DFT results

Q: What does LAK give for Ru<sub>4</sub>TiSi<sub>2</sub>Ge in #47?
A: The unit-cell volume (Z = 1) is 108.6 Å³.

Q: What does r²SCAN give for BeMnCaP<sub>2</sub> in #129?
A: The unit-cell volume (Z = 2) is 171.0 Å³ and the volume per atom is 17.10 Å³.

Q: What does r²SCAN give for Gd2BeO4 in Pnma?
A: The unit-cell volume (Z = 4) is 377.4 Å³.

Task: estimate the r²SCAN result for PbCd<sub>2</sub>Zr<sub>5</sub>B<sub>8</sub> in #156.
Answer: unit-cell volume 218.7 Å³ and number of formula units Z 1

Q: What does GGA-PBEsol give for LuYSc<sub>2</sub>O<sub>6</sub> in #156?
A: The unit-cell volume (10 atoms) is 118.2 Å³ and the volume per atom is 11.82 Å³.

Q: What does HSE give for CaMg2P2 in P-3m1?
A: The unit-cell volume (Z = 1) is 107.7 Å³.

Task: estimate the GGA-PBEsol result for GeSi<sub>5</sub> in #44.
Answer: unit-cell volume (12 atoms) 245.4 Å³

Task: estimate the GGA-PBEsol result for ZrGeO4 in Cmmm.
Answer: unit-cell volume 133.6 Å³ and number of formula units Z 2

Q: What does r²SCAN give for BaPtZn3 in I4mm?
A: The unit-cell volume (10 atoms) is 213.1 Å³.

Task: estimate the DFT-LDA result for Hf<sub>6</sub>GeSi in #200.
Answer: unit-cell volume 148.4 Å³ and number of formula units Z 1

Q: What does GGA-PBEsol give for Sn<sub>2</sub>Al<sub>6</sub>Co in #189?
A: The unit-cell volume (9 atoms) is 162.3 Å³.

Task: estimate the r²SCAN result for Al<sub>2</sub>ZnZr in #139.
Answer: unit-cell volume (Z = 4) 272.0 Å³

Task: estimate the GGA-PBEsol result for Na2KInF6 in Fm-3m.
Answer: unit-cell volume 728.8 Å³ and number of formula units Z 4

Q: What does r²SCAN give for SnNiTmLi in #216?
A: The unit-cell volume is 267.7 Å³ and the number of atoms in the cell is 16.

Q: What does r²SCAN give for GeSi<sub>3</sub> in #59?
A: The unit-cell volume is 165.5 Å³ and the number of formula units Z is 2.

Task: estimate the GGA-PBEsol result for Cu<sub>2</sub>Au in #164.
Answer: unit-cell volume (3 atoms) 40.80 Å³

Q: What does rev-vdW-DF2 give for NiBr2 in R-3m?
A: The unit-cell volume (hexagonal axes) is 208.8 Å³ and the number of atoms in the cell is 9.

Q: What does GGA-PBEsol give for Nb<sub>2</sub>BiAgO<sub>6</sub> in #25?
A: The unit-cell volume is 124.5 Å³ and the number of formula units Z is 1.

Q: What does r²SCAN give for Cs5Mo4SbO16 in P-1?
A: The unit-cell volume (Z = 2) is 1058 Å³.

Q: What does SevenNet-0 (machine-learned potential) give for Ba2GaNbO6 in Fm-3m?
A: The unit-cell volume (40 atoms) is 547.2 Å³.

Q: What does r2SCAN+rVV10 give for LuDyCs<sub>2</sub>Se<sub>2</sub>S<sub>2</sub> in #6?
A: The unit-cell volume (8 atoms) is 235.9 Å³.

Q: What does BEEF-vdW give for Li15Cu8Ge6 in R-3m?
A: The unit-cell volume (hexagonal axes) is 1187 Å³, the number of formula units Z is 3 and the volume per atom is 13.64 Å³.

Q: What does PET-OMAD-S (machine-learned potential) give for AgAlY<sub>2</sub> in #225?
A: The unit-cell volume (Z = 4) is 370.0 Å³.

Task: estimate the r²SCAN result for Cs<sub>2</sub>TiO<sub>8</sub>P<sub>2</sub> in #19.
Answer: unit-cell volume 935.0 Å³ and number of formula units Z 4

Task: estimate the r2SCAN+rVV10 result for PbAg<sub>2</sub>P<sub>2</sub> in #63.
Answer: unit-cell volume (20 atoms) 426.6 Å³ and volume per atom 21.33 Å³

Task: estimate the GGA-PBE result for Mn3Si in Fm-3m.
Answer: unit-cell volume (16 atoms) 179.7 Å³

Q: What does PET-OMAD-S (machine-learned potential) give for Mo<sub>5</sub>Al<sub>2</sub> in #12?
A: The unit-cell volume (14 atoms) is 211.7 Å³.

Q: What does HISS give for AuAgLa<sub>2</sub>Si<sub>2</sub> in #12?
A: The unit-cell volume is 561.6 Å³ and the number of atoms in the cell is 24.

Q: What does r²SCAN give for CaSiAs2 in I-42d?
A: The unit-cell volume is 386.4 Å³ and the number of atoms in the cell is 16.

Q: What does r2SCAN+D3(BJ) give for Zr<sub>2</sub>N<sub>2</sub>ClI in #25?
A: The unit-cell volume is 131.8 Å³ and the number of formula units Z is 1.

Q: What does GGA-PBEsol give for Sr<sub>2</sub>BN<sub>2</sub>I in #166?
A: The unit-cell volume (hexagonal axes, 18 atoms) is 408.0 Å³ and the volume per atom is 22.67 Å³.

Task: estimate the CHGNet 0.3.0 (machine-learned potential) result for AlCo<sub>8</sub>Zr<sub>3</sub> in #160.
Answer: unit-cell volume (hexagonal axes, 36 atoms) 481.7 Å³